Computed values

Calculations on CuAsSe in Pnma with r2SCAN+rVV10 yield a cell volume V (Z = 4) of 253.4 Å³.

Calculations on GaBAsSb in R3m with PBEsol yield a cell volume V (hexagonal axes) of 243.6 Å³, a number of atoms in the cell of 12 and a volume per atom of 20.30 Å³.

With PET-MAD-S 1.6 (machine-learned potential), we obtain for Cs3Ag2Cl5 in P4/mmm a cell volume V of 283.2 Å³ and a number of atoms in the cell of 10.

Calculations on CsYTlInI6 in R3 with PBEsol yield a cell volume V (hexagonal axes) of 1413 Å³ and a number of atoms in the cell of 30.

Calculations on GdRh2Pt2 in Fddd with PBE+U yield a cell volume V of 771.6 Å³ and a number of formula units Z of 8.

Calculations on Ga6N5P in P3m1 with r2SCAN yield a cell volume V (12 atoms) of 151.6 Å³.

Calculations on NbZrSi2O8 in I-4m2 with PET-OMAD-S (machine-learned potential) yield a cell volume V of 257.0 Å³, a number of atoms in the cell of 24 and a volume per atom of 10.71 Å³.

Calculations on B2 VRu with LDA yield a cell volume V (2 atoms) of 25.85 Å³ and a volume per atom of 12.92 Å³.

With r2SCAN, we obtain for Sn7O8 in F-43m a cell volume V of 1283 Å³, a number of formula units Z of 4 and a volume per atom of 21.39 Å³.

With SevenNet-l3i5+D3(BJ) (machine-learned potential), we obtain for SnSi3O8 in Pmm2 a cell volume V (24 atoms) of 215.8 Å³.

Calculations on CdGa2Se4 in P-42m with AM05 yield a cell volume V of 180.8 Å³, a number of formula units Z of 1 and a volume per atom of 25.83 Å³.

With PET-OMat-S (machine-learned potential), we obtain for PdNi3SiGe3 in Pm a cell volume V (Z = 1) of 112.3 Å³.

Calculations on Ta8Mo4AsSe23 in Cm with r2SCAN+rVV10 yield a cell volume V (72 atoms) of 1551 Å³ and a volume per atom of 21.54 Å³.

With PBEsol, we obtain for ZrSi5C5Sn in P3m1 a cell volume V (Z = 1) of 156.2 Å³ and a volume per atom of 13.01 Å³.

Calculations on Y2W2Fe3Co12 in R-3m with r2SCAN yield a cell volume V (hexagonal axes, 57 atoms) of 754.7 Å³ and a volume per atom of 13.24 Å³.

With r2SCAN, we obtain for CaSb2S3O in Cm a cell volume V of 353.4 Å³ and a number of atoms in the cell of 14.